With AFQMC on the volume (with the RPA's size correction), we obtain for LiAgO in I4/mmm an AFQMC bulk modulus of 69.4 GPa, an AFQMC atomic volume of 13.38 A^3/atom and an AFQMC volume correction of 1.5 %. Calculations on YInSe$_2$ in R$\bar{3}$m with AFQMC on the volume (with the RPA's size correction) yield an AFQMC bulk modulus of 45.6 GPa, an AFQMC atomic volume of 28.05 A^3/atom and an AFQMC volume correction of 0.1 %.